First-principles data

Task: estimate the r²SCAN+rVV10 with HSE06 band edges result for monolayer InSe on Ga(010) (remark: this method failed a lab check: a barrier's change between two contacts, against spectra).
Answer: Schottky barrier Φn 0.28 eV and Schottky barrier Φp 2.132 eV